{"formula": "Zn₃BeAlAsS₄", "sg": "#5", "case": "phosphorus incorporated on the sulfur sublattice (PS)", "xc": "the study of a defect (r²SCAN, along one configuration coordinate)", "defect's Huang-Rhys factor": 7.9, "room-temperature width of the acceptor's emission band [eV]": 0.31}